Within r²SCAN, rhombohedral La-Pd-Au-Zn compound LaPdAuZn (space group R3m) is found to have a nearest neighbours (Pd–Zn) of 2.63 Å, a nearest neighbours (Au–Zn) of 2.71 Å and a nearest neighbours (La–Au) of 3.14 Å.

Within r²SCAN, rhombohedral TlCd(NO2)3 (space group R3) (remark: signs depend on the cell's orientation) is found to have a second-harmonic coefficient (d33) of -8.29 pm/V, a second-harmonic coefficient (d31) of -2.72 pm/V, a second-harmonic coefficient (d11) of -1.46 pm/V and a second-harmonic coefficient (d22) of 0.16 pm/V.

Within r²SCAN+rVV10 with HSE06 band edges, the cubic SrF2(110)/tetragonal SnO2(110) interface, lattice match 2 is found to have a valence offset (film less substrate) of -1.95 eV and a conduction offset (film less substrate) of 4.27 eV.

Within r²SCAN+rVV10, orthorhombic SrAl2Te2Se2 (space group Cccm) is found to have a bulk modulus of 31 GPa.